{"formula": "V3Se2Te4", "sg": "P-6m2", "xc": "PBEsol+DMFT", "Sommerfeld parameter γ [mJ/(mol K²)]": 57.249}
{"formula": "Ta5FeRu4", "sg": "P4/mmm", "xc": "r2SCAN", "E above hull [meV/atom]": 49, "cohesive energy per atom [eV per atom]": 7.28, "N(EF) [per eV per atom]": 0.56, "γ_bare [mJ/(mol K²)]": 13.3, "ρ [g/cm³]": 14.6, "E_form (SOC) [eV per atom]": -0.327}
{"formula": "cubic Cs4 H6 Pt1", "sg": "Im-3m", "xc": "r2SCAN+rVV10", "E above hull [meV/atom]": 73, "cohesive energy per atom [eV per atom]": 2.46, "N(EF) [per eV per atom]": 0.40, "γ_bare [mJ/(mol K²)]": 10.3, "ρ [g/cm³]": 3.54, "E_form (SOC) [eV per atom]": -0.348}
{"formula": "orthorhombic Ni1 Ru1 Ti1 Zn1", "sg": "Pmmm", "case": "fixed ScRuNiZn cell", "xc": "PBEsol+DMFT", "Sommerfeld parameter γ [mJ/(mol K²)]": 2.812}
{"formula": "tetragonal Ba2 Ge4 In3 Mg1", "sg": "P-4m2", "xc": "r2SCAN", "E above hull [meV/atom]": 54, "cohesive energy per atom [eV per atom]": 3.28, "N(EF) [per eV per atom]": 0.26, "γ_bare [mJ/(mol K²)]": 6.0, "ρ [g/cm³]": 5.84}
{"formula": "orthorhombic Ga1 Ir2 Y2", "sg": "Immm", "xc": "r2SCAN", "E above hull [meV/atom]": 0.0, "cohesive energy per atom [eV per atom]": 6.01, "N(EF) [per eV per atom]": 0.50, "γ_bare [mJ/(mol K²)]": 5.90, "ρ [g/cm³]": 10.44, "E_form (SOC) [eV per atom]": -0.929}
{"formula": "tetragonal Al4 Ca2 Mg1 Pd3", "sg": "P-4m2", "xc": "r2SCAN", "E above hull [meV/atom]": 107, "cohesive energy per atom [eV per atom]": 3.87, "N(EF) [per eV per atom]": 0.50, "γ_bare [mJ/(mol K²)]": 11.7, "ρ [g/cm³]": 4.50}
{"formula": "In7Te10", "sg": "R32", "xc": "r2SCAN+rVV10", "vibrational contribution to the entropy at 50 K [J/(mol K)]": 180, "vibrational contribution to the entropy at 100 K [J/(mol K)]": 379, "vibrational contribution to the entropy at 200 K [J/(mol K)]": 639, "vibrational contribution to the entropy at 298 K [J/(mol K)]": 802, "vibrational contribution to the entropy at 600 K [J/(mol K)]": 1095, "vibrational contribution to the entropy at 1000 K [J/(mol K)]": 1311}